Within r2SCAN, Pt13Zn3 [Amm2] is found to have an average Bader charge of Pt of -0.18 e and an average Bader charge of Zn of 0.77 e.

La4IrPt [C2/c] was studied in r2SCAN, where its average Bader charge of La equals 1.10 e, its average Bader charge of Ir equals -2.24 e and its average Bader charge of Pt equals -2.15 e.

Within r²SCAN+U, Ca2VO4 [I-42d] is found to have an average Bader charge of Ca of 1.60 e, an average Bader charge of V of 2.06 e and an average Bader charge of O of -1.31 e.

C18H10N2SSe [Pmn21] was studied in r²SCAN+rVV10, where its average Bader charge of C equals 0.08 e, its average Bader charge of H equals 0.07 e, its average Bader charge of N equals -1.28 e, its average Bader charge of Se equals 0.36 e and its average Bader charge of S equals 0.17 e.

Zr18Co5Sn4 [Pm] was studied in r2SCAN, where its average Bader charge of Zr equals 0.95 e, its average Bader charge of Co equals -2.12 e and its average Bader charge of Sn equals -1.62 e.

Rb2Zn3Se4 [Ibam] was studied in r²SCAN+rVV10, where its average Bader charge of Rb equals 0.81 e, its average Bader charge of Zn equals 0.80 e and its average Bader charge of Se equals -1.00 e.

Within r2SCAN, Mg4PdAg2 [R-3m] is found to have an average Bader charge of Mg of 1.50 e, an average Bader charge of Pd of -1.88 e and an average Bader charge of Ag of -2.07 e.

Within r2SCAN, YbTh(PO4)2 [C2] is found to have an average Bader charge of Yb of 1.76 e, an average Bader charge of Th of 2.88 e, an average Bader charge of P of 3.86 e and an average Bader charge of O of -1.55 e.

Within r2SCAN, Ba2Zn4SnGe3 [P-4m2] is found to have an average Bader charge of Ba of 1.24 e, an average Bader charge of Zn of 0.06 e, an average Bader charge of Sn of -0.32 e and an average Bader charge of Ge of -0.79 e.

Ti2Fe2RhPtGa2 [P-4m2] was studied in r2SCAN, where its average Bader charge of Ti equals 1.43 e, its average Bader charge of Fe equals -0.21 e, its average Bader charge of Rh equals -1.26 e, its average Bader charge of Pt equals -1.60 e and its average Bader charge of Ga equals 0.21 e.

Within r2SCAN, Ta4GeB3 [P63/mmc] is found to have an average Bader charge of Ta of 1.45 e, an average Bader charge of Ge of -0.88 e and an average Bader charge of B of -1.63 e.

Within r2SCAN, Mg5Pd4Al [P4/mmm] is found to have an average Bader charge of Mg of 1.58 e, an average Bader charge of Pd of -1.69 e and an average Bader charge of Al of -1.11 e.